DFT results

With PET-MAD-S 1.6 (machine-learned potential), we obtain for In3Ga3PSb5 (space group Pmm2) (remark: doubtful: it relaxed to a cell whose proportions differ from the given one's by over 8%) a formation energy of 0.04 eV/atom.